DFT results

When BiSiTe3 (P-31m) is calculated with r2SCAN+rVV10, the ionisation energy of the monolayer is 5.52 eV, the electron affinity (EA) of a single layer is 3.79 eV, the monolayer thickness between outermost atomic centers is 3.99 Å, the monolayer strain on release from the crystal is -0.2 %, the d_interlayer (bulk) is 7.31 Å and the d_min (interlayer, atom to atom) is 4.09 Å.